DFT results

[DFT (r2SCAN)] Pd4Zn3In (space group #166): hull distance = 32 meV atom⁻¹, cohesive energy = 3.46 eV atom⁻¹, DOS(E_F) = 0.39 per eV per atom, band-structure Sommerfeld coefficient γ_band = 7.44 mJ/(mol K²), theoretical density = 10.28 g/cm³
[DFT (r2SCAN)] CaMg2Rh (space group #62): hull distance = 0.0 meV atom⁻¹, cohesive energy = 3.12 eV atom⁻¹, DOS(E_F) = 0.45 per eV per atom, band-structure Sommerfeld coefficient γ_band = 4.28 mJ/(mol K²), theoretical density = 3.65 g/cm³
[r2SCAN+rVV10] LiNb2Po4OCl10 (space group P1): hull distance = 35 meV atom⁻¹, cohesive energy = 3.62 eV atom⁻¹, DOS(E_F) = 0.33 per eV per atom, band-structure Sommerfeld coefficient γ_band = 14.0 mJ/(mol K²), theoretical density = 4.68 g/cm³, DFT+SOC formation energy = -1.360 eV atom⁻¹
[DFT (r2SCAN)] AmPt (space group #63): hull distance = 0.0 meV atom⁻¹, cohesive energy = 5.00 eV atom⁻¹, DOS(E_F) = 1.28 per eV per atom, band-structure Sommerfeld coefficient γ_band = 6.06 mJ/(mol K²), theoretical density = 15.43 g/cm³, DFT+SOC formation energy = -1.032 eV atom⁻¹
[DFT (r2SCAN)] CrRh3 (space group #221): hull distance = 0.0 meV atom⁻¹, cohesive energy = 5.11 eV atom⁻¹, DOS(E_F) = 0.95 per eV per atom, band-structure Sommerfeld coefficient γ_band = 8.92 mJ/(mol K²), theoretical density = 11.05 g/cm³
[DFT-PBEsol] Ba2ZrGeO6 (space group Fm-3m): mean linear expansion coefficient α at 300 K = 8.506 10⁻⁶/K, mean Gruneisen parameter ⟨γ⟩ (300 K) = 1.698, C_P(T = 300 K) = 205.8 J/(mol K), absolute entropy at 298.15 K = 215.4 J/(mol K)
[DFT (r2SCAN)] Y12Ni6P (space group #204): hull distance = 82 meV atom⁻¹, cohesive energy = 4.61 eV atom⁻¹, DOS(E_F) = 1.00 per eV per atom, band-structure Sommerfeld coefficient γ_band = 44.8 mJ/(mol K²), theoretical density = 5.37 g/cm³
[PBEsol+DMFT] Hf3NbCN3 (space group Immm): Sommerfeld coefficient γ = 5.720 mJ/(mol K²)
[r2SCAN+rVV10] SrCaZnSbAs (space group #36): isochoric heat capacity C_V at T = 50 K = 48.0 J/(mol K), isochoric heat capacity C_V at T = 100 K = 91.5 J/(mol K), isochoric heat capacity C_V at T = 200 K = 114.5 J/(mol K), isochoric heat capacity C_V at T = 298 K = 120.0 J/(mol K), isochoric heat capacity C_V at T = 600 K = 123.5 J/(mol K), isochoric heat capacity C_V at T = 1000 K = 124.5 J/(mol K)
[r2SCAN+rVV10, harmonic, at constant volume] CaGeTe2 (space group #6): isochoric heat capacity at 298 K from r2SCAN harmonic lattice dynamics = 96.8 J/(mol K)
[r2SCAN+rVV10, harmonic] Ag2ZnSiTe4 (space group #82): upper edge divided by lower edge of the lowest-frequency gap in the r2SCAN phonon spectrum (set to 1 without a gap) = 1.15, r2SCAN zero-point vibrational energy = 24.6 meV atom⁻¹, r2SCAN phonon entropy S_ph(298 K) = 345.6 J/(mol K)
[PET-OMAD-S (machine-learned potential)] MgBe2N2 (space group #164): absolute entropy at 298.15 K = 42.825 J/(mol K)
[DFT (r2SCAN)] La2EuRhPt2Pb3 (space group #38): hull distance = 0.0 meV atom⁻¹, cohesive energy = 4.83 eV atom⁻¹, DOS(E_F) = 0.66 per eV per atom, band-structure Sommerfeld coefficient γ_band = 13.95 mJ/(mol K²), theoretical density = 11.66 g/cm³, DFT+SOC formation energy = -0.896 eV atom⁻¹
[DFT (r2SCAN)] HfZrTiNi4As4 (space group #6): hull distance = 27 meV atom⁻¹, cohesive energy = 5.05 eV atom⁻¹, DOS(E_F) = 0.23 per eV per atom, band-structure Sommerfeld coefficient γ_band = 5.8 mJ/(mol K²), theoretical density = 8.29 g/cm³, DFT+SOC formation energy = -0.792 eV atom⁻¹
[PBEsol+DMFT] VSiSe (space group #129), same cell size and shape as NbSiSe: Sommerfeld coefficient γ = 5.061 mJ/(mol K²)
[DFT (r2SCAN)] MgPd4Ga3 (space group #146): hull distance = 13 meV atom⁻¹, cohesive energy = 4.00 eV atom⁻¹, DOS(E_F) = 0.40 per eV per atom, band-structure Sommerfeld coefficient γ_band = 7.60 mJ/(mol K²), theoretical density = 9.12 g/cm³
[r2SCAN+rVV10] BaCuVTe3 (space group #63): hull distance = 54 meV atom⁻¹, cohesive energy = 4.06 eV atom⁻¹, DOS(E_F) = 0.46 per eV per atom, band-structure Sommerfeld coefficient γ_band = 6.54 mJ/(mol K²), theoretical density = 6.38 g/cm³, DFT+SOC formation energy = -0.920 eV atom⁻¹
[r2SCAN+U, quasi-harmonic to first order, at constant pressure, with the electrons' part, if any] Gd2MoO6 (space group #15): heat capacity at constant pressure at 300 K (r2SCAN+U) = 176.4 J/(mol K)
[DFT (r2SCAN)] Ca6AuN3 (space group P21/m): hull distance = 94 meV atom⁻¹, cohesive energy = 3.85 eV atom⁻¹, DOS(E_F) = 0.32 per eV per atom, band-structure Sommerfeld coefficient γ_band = 7.4 mJ/(mol K²), theoretical density = 3.84 g/cm³, DFT+SOC formation energy = -0.821 eV atom⁻¹
[PBEsol+DMFT] Cu2TiP2 (space group #164): Sommerfeld coefficient γ = 2.965 mJ/(mol K²)
[DFT (r2SCAN)] Zr2Bi (space group #139): hull distance = 0.0 meV atom⁻¹, cohesive energy = 4.97 eV atom⁻¹, DOS(E_F) = 0.64 per eV per atom, band-structure Sommerfeld coefficient γ_band = 4.53 mJ/(mol K²), theoretical density = 9.09 g/cm³, DFT+SOC formation energy = -0.382 eV atom⁻¹
[r2SCAN, harmonic, at constant volume] CaAl2O4 (calcium monoaluminate) (space group #4): isochoric heat capacity at 298 K from r2SCAN harmonic lattice dynamics = 119.7 J/(mol K) [lab value: CaAl2O4 (P21/c): heat capacity = 120.8 J/(mol K) (298.15 K)]
[PBEsol+DMFT] ZrTiIr6 (space group #225): Sommerfeld coefficient γ = 12.784 mJ/(mol K²)
[DFT (r2SCAN)] Au12In5Ga2 (space group C2/m): hull distance = 34 meV atom⁻¹, cohesive energy = 3.26 eV atom⁻¹, DOS(E_F) = 0.25 per eV per atom, band-structure Sommerfeld coefficient γ_band = 11.2 mJ/(mol K²), theoretical density = 13.75 g/cm³, DFT+SOC formation energy = -0.165 eV atom⁻¹
[r2SCAN+rVV10] amorphous Al55Si45 oxide (remark: a learned potential made the glass): vibrational entropy at 300 K = 1.66 k_B per atom, ZPVE = 97.6 meV atom⁻¹
[DFT (r2SCAN)] Ti2In (space group #194): absolute entropy at 298.15 K = 99.48 J/(mol K)
[first-order quasi-harmonic phonons in HSE06 (with r2SCAN's k-mesh correction)] CaO (burnt lime): α_L (directional avg., 300 K, HSE06) = 12.0 10⁻⁶/K, mean linear thermal expansion coefficient from 300 to 1000 K calculated with HSE06 = 13.4 10⁻⁶/K, Grüneisen γ (300 K, HSE06) = 1.60, thermal pressure coefficient γ_V at 300 K calculated with HSE06 = 4.01 MPa/K, Reuss bulk modulus B_R at 300 K (HSE06) = 108.6 GPa, C_p(300 K) from HSE06 = 42.8 J/(mol K) [lab value: linear thermal expansion coefficient = 13.5 10⁻⁶/K (273 to 973 K), Grüneisen parameter = 1.19, bulk modulus = 111 GPa (halite, static compression), heat capacity = 42.8 J/(mol K)]
[PBEsol+DMFT] Hf2RuZn (space group #123): Sommerfeld coefficient γ = 3.636 mJ/(mol K²)
[DFT-PBEsol] Cu2HfP2 (space group #164): min. optical phonon freq. at Γ (imag. as negative) = 112.9 1/cm, mean linear expansion coefficient α at 300 K = 10.94 10⁻⁶/K, mean Gruneisen parameter ⟨γ⟩ (300 K) = 1.929, C_P(T = 300 K) = 115.25 J/(mol K), absolute entropy at 298.15 K = 152.90 J/(mol K)
[r2SCAN+rVV10] Sr6Bi2AsSe (space group P21/c): hull distance = 104 meV atom⁻¹, cohesive energy = 3.58 eV atom⁻¹, DOS(E_F) = 0.26 per eV per atom, band-structure Sommerfeld coefficient γ_band = 6.1 mJ/(mol K²), theoretical density = 4.85 g/cm³, DFT+SOC formation energy = -1.314 eV atom⁻¹
[DFT (r2SCAN)] La6Pd2C (space group #14): hull distance = 21 meV atom⁻¹, cohesive energy = 4.82 eV atom⁻¹, DOS(E_F) = 0.92 per eV per atom, band-structure Sommerfeld coefficient γ_band = 19.53 mJ/(mol K²), theoretical density = 6.66 g/cm³
[r2SCAN+rVV10] amorphous Ge23Si5Te62Se10 (remark: a learned potential made the glass): vibrational entropy at 300 K = 5.51 k_B per atom, ZPVE = 22.7 meV atom⁻¹